Task: estimate the DFT (r2SCAN) result for AlH3 in Pnnm.
Answer: vibrational entropy (50 K) 1.2 J/(mol K), vibrational entropy (100 K) 6.0 J/(mol K), vibrational entropy (200 K) 18.4 J/(mol K), vibrational entropy (298 K) 31.6 J/(mol K), vibrational entropy (600 K) 68.4 J/(mol K) and vibrational entropy (1000 K) 107.2 J/(mol K)
Experimentally, AlH3 (R-3c) has a standard entropy of 7.18 cal/(mol K) (298 K).

Q: What does r²SCAN+U+rVV10 give for Rb3W2Cl9 in P63/mmc?
A: The vibrational entropy (50 K) is 105 J/(mol K), the vibrational entropy (100 K) is 242 J/(mol K), the vibrational entropy (200 K) is 437 J/(mol K), the vibrational entropy (298 K) is 566 J/(mol K), the vibrational entropy (600 K) is 804 J/(mol K) and the vibrational entropy (1000 K) is 980 J/(mol K).

Task: estimate the DFT (r2SCAN) result for InTa7O19 in P-6c2.
Answer: vibrational entropy (50 K) 46 J/(mol K), vibrational entropy (100 K) 148 J/(mol K), vibrational entropy (200 K) 364 J/(mol K), vibrational entropy (298 K) 548 J/(mol K), vibrational entropy (600 K) 945 J/(mol K) and vibrational entropy (1000 K) 1269 J/(mol K)

Q: What does r²SCAN+rVV10 give for Cd2TeS in I-42d?
A: The vibrational entropy (50 K) is 34.4 J/(mol K), the vibrational entropy (100 K) is 74.4 J/(mol K), the vibrational entropy (200 K) is 130.8 J/(mol K), the vibrational entropy (298 K) is 168.0 J/(mol K), the vibrational entropy (600 K) is 236.0 J/(mol K) and the vibrational entropy (1000 K) is 286.4 J/(mol K).

Task: estimate the DFT (r2SCAN) result for ScCuBaSe3 in Cmcm, No. 63.
Answer: vibrational entropy (50 K) 30.6 J/(mol K), vibrational entropy (100 K) 89.4 J/(mol K), vibrational entropy (200 K) 176.4 J/(mol K), vibrational entropy (298 K) 232.8 J/(mol K), vibrational entropy (600 K) 335.4 J/(mol K) and vibrational entropy (1000 K) 411.0 J/(mol K)

Task: estimate the DFT (r2SCAN) result for FeB-type LaSi.
Answer: vibrational entropy (50 K) 7.4 J/(mol K), vibrational entropy (100 K) 23.6 J/(mol K), vibrational entropy (200 K) 50.2 J/(mol K), vibrational entropy (298 K) 68.4 J/(mol K), vibrational entropy (600 K) 102.0 J/(mol K) and vibrational entropy (1000 K) 127.2 J/(mol K)

Q: What does DFT (r2SCAN) give for Ti3GeO8 in C222, No. 21?
A: The vibrational entropy (50 K) is 6 J/(mol K), the vibrational entropy (100 K) is 34 J/(mol K), the vibrational entropy (200 K) is 114 J/(mol K), the vibrational entropy (298 K) is 190 J/(mol K), the vibrational entropy (600 K) is 364 J/(mol K) and the vibrational entropy (1000 K) is 508 J/(mol K).

Q: What does r²SCAN+U give for MgFe(SeO4)2 in I-4m2?
A: The vibrational entropy (50 K) is 19 J/(mol K), the vibrational entropy (100 K) is 70 J/(mol K), the vibrational entropy (200 K) is 169 J/(mol K), the vibrational entropy (298 K) is 251 J/(mol K), the vibrational entropy (600 K) is 425 J/(mol K) and the vibrational entropy (1000 K) is 568 J/(mol K).

Task: estimate the r²SCAN+rVV10 result for Pt2CrSe6 in C2/m.
Answer: vibrational entropy (50 K) 35.1 J/(mol K), vibrational entropy (100 K) 107.1 J/(mol K), vibrational entropy (200 K) 228.6 J/(mol K), vibrational entropy (298 K) 311.4 J/(mol K), vibrational entropy (600 K) 463.5 J/(mol K) and vibrational entropy (1000 K) 576.9 J/(mol K)

Q: What does DFT (r2SCAN) give for VLiCs2O4 in Cmc21, No. 36?
A: The vibrational entropy (50 K) is 37.6 J/(mol K), the vibrational entropy (100 K) is 88.8 J/(mol K), the vibrational entropy (200 K) is 167.2 J/(mol K), the vibrational entropy (298 K) is 225.6 J/(mol K), the vibrational entropy (600 K) is 347.2 J/(mol K) and the vibrational entropy (1000 K) is 444.0 J/(mol K).

Task: estimate the DFT (r2SCAN) result for WNb2Ba4O12 in R3m, No. 160.
Answer: vibrational entropy (50 K) 42 J/(mol K), vibrational entropy (100 K) 139 J/(mol K), vibrational entropy (200 K) 317 J/(mol K), vibrational entropy (298 K) 458 J/(mol K), vibrational entropy (600 K) 749 J/(mol K) and vibrational entropy (1000 K) 982 J/(mol K)

Task: estimate the DFT (r2SCAN) result for RhBiS in P213, No. 198.
Answer: vibrational entropy (50 K) 9.0 J/(mol K), vibrational entropy (100 K) 30.3 J/(mol K), vibrational entropy (200 K) 67.8 J/(mol K), vibrational entropy (298 K) 94.5 J/(mol K), vibrational entropy (600 K) 144.6 J/(mol K) and vibrational entropy (1000 K) 182.4 J/(mol K)

Task: estimate the DFT (r2SCAN) result for CdPtF6 in R-3.
Answer: vibrational entropy (50 K) 28.0 J/(mol K), vibrational entropy (100 K) 72.8 J/(mol K), vibrational entropy (200 K) 152.0 J/(mol K), vibrational entropy (298 K) 212.8 J/(mol K), vibrational entropy (600 K) 338.4 J/(mol K) and vibrational entropy (1000 K) 436.8 J/(mol K)

Task: estimate the r²SCAN+rVV10 result for K2IBr in R-3m, No. 166.
Answer: vibrational entropy (50 K) 41.6 J/(mol K), vibrational entropy (100 K) 93.6 J/(mol K), vibrational entropy (200 K) 157.2 J/(mol K), vibrational entropy (298 K) 196.0 J/(mol K), vibrational entropy (600 K) 265.2 J/(mol K) and vibrational entropy (1000 K) 316.0 J/(mol K)

Task: estimate the DFT (r2SCAN) result for CaCu2Ge2 in I4/mmm.
Answer: vibrational entropy (50 K) 17.5 J/(mol K), vibrational entropy (100 K) 59.0 J/(mol K), vibrational entropy (200 K) 127.5 J/(mol K), vibrational entropy (298 K) 173.5 J/(mol K), vibrational entropy (600 K) 258.5 J/(mol K) and vibrational entropy (1000 K) 321.5 J/(mol K)

Q: What does r²SCAN+rVV10 give for BiSr3As in Pmmn, No. 59?
A: The vibrational entropy (50 K) is 45.0 J/(mol K), the vibrational entropy (100 K) is 105.5 J/(mol K), the vibrational entropy (200 K) is 183.5 J/(mol K), the vibrational entropy (298 K) is 231.5 J/(mol K), the vibrational entropy (600 K) is 318.0 J/(mol K) and the vibrational entropy (1000 K) is 381.5 J/(mol K).

Q: What does DFT (r2SCAN) give for Na(C2H5O2N)(NO3) in Cc, No. 9?
A: The vibrational entropy (50 K) is 36 J/(mol K), the vibrational entropy (100 K) is 90 J/(mol K), the vibrational entropy (200 K) is 174 J/(mol K), the vibrational entropy (298 K) is 237 J/(mol K), the vibrational entropy (600 K) is 386 J/(mol K) and the vibrational entropy (1000 K) is 526 J/(mol K).

Task: estimate the DFT (r2SCAN) result for MoCu3S4 in P-43m, No. 215.
Answer: vibrational entropy (50 K) 31.2 J/(mol K), vibrational entropy (100 K) 88.0 J/(mol K), vibrational entropy (200 K) 184.8 J/(mol K), vibrational entropy (298 K) 253.6 J/(mol K), vibrational entropy (600 K) 386.4 J/(mol K) and vibrational entropy (1000 K) 486.4 J/(mol K)

Q: What does DFT (r2SCAN) give for Al9Ni2Sr in P6/mmm, No. 191?
A: The vibrational entropy (50 K) is 20 J/(mol K), the vibrational entropy (100 K) is 84 J/(mol K), the vibrational entropy (200 K) is 217 J/(mol K), the vibrational entropy (298 K) is 318 J/(mol K), the vibrational entropy (600 K) is 515 J/(mol K) and the vibrational entropy (1000 K) is 665 J/(mol K).

Q: What does r²SCAN+U give for In2Fe2O7 in Fd-3m, No. 227?
A: The vibrational entropy (50 K) is 21 J/(mol K), the vibrational entropy (100 K) is 68 J/(mol K), the vibrational entropy (200 K) is 166 J/(mol K), the vibrational entropy (298 K) is 248 J/(mol K), the vibrational entropy (600 K) is 418 J/(mol K) and the vibrational entropy (1000 K) is 553 J/(mol K).

Task: estimate the r²SCAN+rVV10 result for ZrP2O6F2 in P-3m1, No. 164.
Answer: vibrational entropy (50 K) 21 J/(mol K), vibrational entropy (100 K) 62 J/(mol K), vibrational entropy (200 K) 140 J/(mol K), vibrational entropy (298 K) 205 J/(mol K), vibrational entropy (600 K) 352 J/(mol K) and vibrational entropy (1000 K) 480 J/(mol K)

Q: What does DFT (r2SCAN) give for HfSrTeO6 in P-31c, No. 163?
A: The vibrational entropy (50 K) is 18.0 J/(mol K), the vibrational entropy (100 K) is 54.0 J/(mol K), the vibrational entropy (200 K) is 125.1 J/(mol K), the vibrational entropy (298 K) is 185.4 J/(mol K), the vibrational entropy (600 K) is 318.6 J/(mol K) and the vibrational entropy (1000 K) is 427.5 J/(mol K).

Task: estimate the DFT (r2SCAN) result for ZnSn2F6 in P21/c.
Answer: vibrational entropy (50 K) 46.8 J/(mol K), vibrational entropy (100 K) 108.9 J/(mol K), vibrational entropy (200 K) 211.5 J/(mol K), vibrational entropy (298 K) 286.2 J/(mol K), vibrational entropy (600 K) 433.8 J/(mol K) and vibrational entropy (1000 K) 545.4 J/(mol K)

Q: What does r²SCAN+rVV10 give for Cu2Ba2Te2S in C2/m, No. 12?
A: The vibrational entropy (50 K) is 58.1 J/(mol K), the vibrational entropy (100 K) is 139.3 J/(mol K), the vibrational entropy (200 K) is 245.7 J/(mol K), the vibrational entropy (298 K) is 312.2 J/(mol K), the vibrational entropy (600 K) is 432.6 J/(mol K) and the vibrational entropy (1000 K) is 521.5 J/(mol K).